DFT results

| Formula | Space group | System | Theory | Result |
|---|---|---|---|---|
| Ag₂Al intermetallic | P4/nmm, No. 129 | (1 0 0) facet, thickness t = 8.6 Å | MS-PBEl | electronic DOS in a window of about ±0.2 eV centered on the Fermi energy 0.336 states/eV per atom |
| UCmO₄ | R3̄m, No. 166 | - | r2SCAN+U shifted to the HSE06 gap | absorption threshold for vertical transitions at α = 1 μm⁻¹ 2.96 eV; calculated blueshift of the absorption onset from the bandgap 0.25 eV; absorption threshold for vertical transitions at α = 10 μm⁻¹ 4.04 eV; coefficient of direct absorption for 589 nm light 0.00 per μm; ideal PCE at 0.5 μm absorber thickness (direct transitions only) 4.7 % |
| gallium scandium nitride Ga₅ScN₆ | Pmm2, No. 25 | in the Ga₅AlN₆ lattice | GFN1-xTB (tight binding) | bulk modulus B 85 GPa |
| YAsO₃ | P2₁/c, No. 14 | - | DFT-r2SCAN | bulk modulus B 97 GPa |